Simulation summary

formula; symmetry; functional; result
TlBiS₂; R-3m, no. 166; HSE06+D3; "unit-cell volume (hexagonal axes, Z = 3) 310.1 Å³; volume per atom 25.84 Å³"
Ba4In2Te2Se5; P4/mbm; r2SCAN+rVV10; "unit-cell volume 839.5 Å³; number of atoms in the cell 26"
RbSn2MoF8; P-1; r2SCAN+U; unit-cell volume (Z = 1) 211.2 Å³
Al₃RhGa₂; Immm, no. 71; r2SCAN+rVV10; "unit-cell volume 189.6 Å³; number of atoms in the cell 12"